First-principles data

Calculations on GdZnGe in P6_3/mmc with r2SCAN yield a net spin moment of 0.0 Bohr magnetons per atom.
Calculations on RhSnTe4 in C2/m with r2SCAN+rVV10 yield a volume of 28 Å³/atom.
Calculations on RbLiZnTe2 in I-4m2 with r2SCAN+rVV10 yield a distance to the convex hull of 0.0 meV per atom, an E_coh of 2.84 eV atom⁻¹, a mass per unit volume of 4.71 g cm⁻³ and a spin-orbit-corrected formation energy per atom of -1.008 eV atom⁻¹.
With r2SCAN, we obtain for strontium nitride in R-3 a Fermi-level DOS projected onto Sr 4d orbitals (per eV per Sr atom) of 0.006 and a Fermi-level DOS projected onto N 2p orbitals (per eV per N atom) of 0.059.
With PBEsol+DMFT, we obtain for a (10-10)-oriented surface of cesium manganese bromide in P6_3/mmc (t_film = 19.6 Å) (remark: not the ground state) a largest screened d-shell local moment in the paramagnetic phase of 4.868 μB and a highest instantaneous on-site magnetic moment of the d electrons of 4.881 μB.
With r2SCAN and r2SCAN+rVV10, we obtain for CaSn3S4 in Pm a high-frequency dielectric constant of 13.4, an ionic contribution to the dielectric constant of 29.2, an optical index n of 3.67, a birefringence δ of 0.376, an electronic zero-frequency reflectivity R(0) of 0.326 and an electronic contribution to the polarizability of 37.0 Å³ per formula unit.
Calculations on Ga2ScAsS3 in Cm with r2SCAN+D3(BJ)-ATM yield a formation enthalpy of -1.0 eV atom⁻¹.
With r2SCAN+rVV10 with HSE06 band edges, we obtain for a Ga monovacancy in AgGaP2Se6 in P-31c (remark: further charges may be stable) an acceptor level (−/0) above E_v of 0.19 eV and an acceptor level (−/0) below E_c of 1.17 eV.
With r2SCAN, we obtain for SrCa2Ni3Ir3 in P2 a mass per unit volume of 10.08 g cm⁻³, a decomposition energy (negative if stable) of 24 meV per atom, an E_coh of 4.92 eV atom⁻¹ and a density of states at the Fermi level of 0.47 per eV per atom.
Calculations on Rb2KBi2 in C2/c with r2SCAN+rVV10 yield a NN Bi–Bi separation of 2.98 Å, a minimum rubidium–bismuth bond distance d_min of 3.67 Å and a minimum potassium–bismuth bond distance d_min of 3.79 Å.
Calculations on NaSmTe2 in R-3m with r2SCAN+rVV10 (remark: without LO-TO splitting) yield an ω_max(Γ) of 162 cm-1.
Calculations on Ag2PO4 in I4/mmm with r2SCAN yield a mean vibrational wavenumber of the Ag sublattice of 104 cm-1, a mean vibrational wavenumber of the P sublattice of 585 cm-1 and a mean vibrational wavenumber of the O sublattice of 456 cm-1.
With r2SCAN, we obtain for Ag2AlS3 in Imm2 a second-order elastic constant C11 of 91.5 GPa, a second-order elastic constant C12 of 41.4 GPa, a second-order elastic constant C13 of 56.9 GPa, a second-order elastic constant C22 of 80.2 GPa, a second-order elastic constant C23 of 60.8 GPa and a second-order elastic constant C33 of 90.4 GPa.
With r2SCAN with spin–orbit coupling, we obtain for MnPd4Pt in Cmmm a MAE per unit volume of 3.49 MJ/m³, a magnetic anisotropy ΔE of 2.0 meV per magnetic atom, an anisotropy field of 12 T, a dimensionless magnetic hardness (κ) of 2.78, an upper limit of the energy product of 113 kJ/m³ and a μ₀M_spin of 0.75 T.
With r2SCAN, we obtain for ScCoAs in P2_1/m a Fermi-level DOS projected onto Sc 3d orbitals (per eV per Sc atom) of 0.36, a Fermi-level DOS projected onto Co 3d orbitals (per eV per Co atom) of 0.78, a Fermi-level DOS projected onto As 4s orbitals (per eV per As atom) of 0.005 and a Fermi-level DOS projected onto As 4p orbitals (per eV per As atom) of 0.091.
With DD-RSH-CAM, we obtain for Al2SeS in R3m (on the lattice of Ga2SeS) a calculated bandgap energy of 2.1 eV.